Simulation summary

Compound, Symmetry, Functional, Result
Zn2SSe, P-4m2, PET-OMAD-S+D3(BJ) (machine-learned potential), volume of the unit cell 80.48 Å³; number of formula units Z 1; volume per atom 20.12 Å³
Hf2NO, R-3m, SevenNet-0 (machine-learned potential), "unit cell volume (hexagonal axes, Z = 3) 138.3 Å³"
Hg2CdMg2Te5, C2221, PET-OMAD-S (machine-learned potential), unit cell volume 1360 Å³; number of formula units Z 4
Gd2MgIrO6, P21/c, r2SCAN, cell volume V 234.0 Å³; number of atoms in the cell 20; volume per atom 11.70 Å³
Ga2InTe3, C2/m, r2SCAN+rVV10, conventional cell volume 778.1 Å³; number of formula units Z 4
ZnHg3Te4, Amm2, Stillinger-Weber (force field), volume of the unit cell 516.6 Å³; number of formula units Z 2
Tl2GeSe3, P-1, PBEsol, unit cell volume 338.2 Å³; number of formula units Z 2; volume per atom 28.19 Å³
TiZrSr2O6, P4/mmm, PBE, cell volume V 134.3 Å³; number of atoms in the cell 10
NS2O, P-1, rVV10, unit-cell volume (Z = 4) 292.2 Å³; volume per atom 18.26 Å³
Ru3Al2NiPt4, Amm2, PBEsol, cell volume V (Z = 2) 274.6 Å³; volume per atom 13.73 Å³
InAg, Pm, LDA, volume of the conventional unit cell 194.7 Å³; number of formula units Z 5
Mn8Nb3Zr, Cm, r2SCAN, conventional cell volume (24 atoms) 363.8 Å³
Al3GaPAs3, P3m1, PET-OMat-S+D3(BJ) (machine-learned potential), unit cell volume 177.1 Å³; number of formula units Z 1
Nb4MnBa6O18, R-3m, r2SCAN, cell volume V (hexagonal axes) 1211 Å³; number of formula units Z 3
AgCu2In, F-43m, PET-MAD-S 1.6 (machine-learned potential), unit cell volume 246.6 Å³; number of formula units Z 4; volume per atom 15.41 Å³
Al7Li, P4/mmm, r2SCAN, unit-cell volume (Z = 1) 128.2 Å³
PdTi2ZrSi4, Pm, PBEsol, conventional cell volume 123.6 Å³; number of atoms in the cell 8
Pb2PtCaO6, Cmmm, MS-B86bl, unit-cell volume 294.1 Å³; number of atoms in the cell 20
inverse perovskite Sr3GeO, Pnma, MACE-MPA-0 (machine-learned potential), conventional cell volume (Z = 4) 517.6 Å³
SnGaSbSe5, P3m1, r2SCAN+rVV10, volume of the unit cell 211.3 Å³; number of formula units Z 1
Sc3Rh, Pnma, PBEsol, unit cell volume 330.0 Å³; number of formula units Z 4; volume per atom 20.63 Å³
SnGeSeTe, P21/m, LDA, unit cell volume 211.4 Å³; number of formula units Z 2; volume per atom 26.43 Å³
ThPbI6, P-31c, r2SCAN+rVV10, unit cell volume 709.8 Å³; number of atoms in the cell 16
WVSi4, C2/m, PBE, cell volume 159.2 Å³; number of atoms in the cell 12